Calculated properties

orthorhombic-II zirconia, temperature: 600 | Boltzmann equation in PET-MAD (on a structure that the potential relaxed and DFT didn't) | Tr(κL)/3 at 600 K (BTE, ML interatomic potential): 3.70 W/m·K | lattice thermal conductivity along the most conductive direction at 600 K from the Boltzmann transport equation with a machine-learned potential: 4.30 W/m·K | Boltzmann-transport lattice thermal conductivity κl along the poorest-conducting direction at 600 K from a machine-learned force field: 3.20 W/m·K | lattice thermal conductivity anisotropy ratio κ_max/κ_min at 600 K (BTE, machine-learned potential): 1.34 | isotopically pure mean κL at 600 K (MLIP, BTE): 3.80 W/m·K | average phonon linewidth as a percentage of frequency at 600 K from a BTE calculation with a machine learning potential (MLP): 5.5 %